Computed values

At the GGA-PBE level, Y3SbAs2 (Immm) shows a volume of the unit cell of 317.0 Å³, a number of atoms in the cell of 12 and a volume per atom of 26.41 Å³.

At the GGA-PBEsol level, Ga4CdSb4Se (R3m) shows a volume of the conventional unit cell (hexagonal axes, 30 atoms) of 854.2 Å³ and a volume per atom of 28.47 Å³.

At the GGA-PBEsol level, AuRhTa12Sb2 (Pmm2) shows a cell volume V of 280.6 Å³ and a number of atoms in the cell of 16.

At the BEEF-vdW level, Ba2LaNbO6 (I4/m) shows a cell volume V of 331.3 Å³, a number of formula units Z of 2 and a volume per atom of 16.57 Å³.

At the GGA-PBEsol level, Sr4SnS5 (I4/m) shows a unit-cell volume of 524.3 Å³ and a number of atoms in the cell of 20.

According to SevenNet-l3i5 (machine-learned potential), Pb2Sb3AsO12 (P312) has a unit cell volume (Z = 1) of 265.8 Å³ and a volume per atom of 14.77 Å³.

According to DFT-LDA, TiO3 (Cmcm) has a cell volume (Z = 4) of 156.2 Å³.

According to HISS, In6SeS3 (Pm) has a volume of the conventional unit cell of 252.0 Å³ and a number of formula units Z of 1.

According to r2SCAN meta-GGA, Sn2Rh3Ba (P6/mmm) has a volume of the unit cell of 126.8 Å³ and a number of formula units Z of 1.

According to r2SCAN+D3(BJ), TaMoS2Se2 (R3m) has a volume of the unit cell (hexagonal axes, Z = 3) of 355.6 Å³.

At the r2SCAN meta-GGA level, CaBa2Si2O7 (P-42_1m) shows a unit cell volume of 396.2 Å³, a number of formula units Z of 2 and a volume per atom of 16.51 Å³.

At the MACE-MPA-0+D3(BJ) (machine-learned potential) level, B4P3N (P-43m) shows a conventional cell volume (Z = 1) of 81.42 Å³.